First-principles data

In₃S (space group No. 166) by r²SCAN+rVV10 → unit-cell volume (hexagonal axes) 295.6 Å³, number of formula units Z 3
RuBi₂O₇ (space group No. 15) by r²SCAN+rVV10 → unit-cell volume (80 atoms) 1282 Å³, volume per atom 16.03 Å³
SnCuY₃Se₇ (space group No. 173) by LDA → unit-cell volume (Z = 2) 542.1 Å³
PtCs₂P₂ (space group No. 63) by PBEsol → unit-cell volume (Z = 4) 617.8 Å³, volume per atom 30.89 Å³
YSiS₃ (space group No. 148) by r2SCAN → unit-cell volume (hexagonal axes) 742.8 Å³, number of formula units Z 6
alpha-Mg2V2O7 (space group P21/c) by r2SCAN → unit-cell volume (44 atoms) 514.8 Å³
GaInCu₂O₄ (space group No. 164) by HSE06 → unit-cell volume 98.80 Å³, number of formula units Z 1
Nb2Mn3Ir (space group C2/m) by r2SCAN → unit-cell volume (Z = 2) 180.1 Å³, volume per atom 15.01 Å³
ZrSn3O8 (space group Immm) by MACE-MPA-0 (machine-learned potential) → unit-cell volume 307.8 Å³, number of atoms in the cell 24
CrHfN (space group No. 65) by PET-OMat-S (machine-learned potential) → unit-cell volume 150.1 Å³, number of atoms in the cell 12
Y3HgSe2 (space group Immm) by r²SCAN+rVV10 → unit-cell volume 301.0 Å³, number of formula units Z 2
ScCdKTe₃ (space group No. 65) by r2SCAN → unit-cell volume 819.4 Å³, number of atoms in the cell 24, volume per atom 34.14 Å³